Simulation summary

| Formula | Method | Remark | V_th shift [V] | Increase in stack thickness [Å] | Formation energy per cation from the crystalline oxide [eV] |
|---|---|---|---|---|---|
| amorphous SiO2/largely crystalline HfO2 with an oxide layer of 75% Nb and 25% Th | DFT-r2SCAN | a learned potential made the glass | -0.131 | 3.297 | 0.071 |
| a-SiO2/largely crystalline HfO2 stack with a dipole layer of 75% Ho/25% Ba oxide | DFT-r2SCAN | a learned potential made the glass | -0.553 | 2.645 | -0.484 |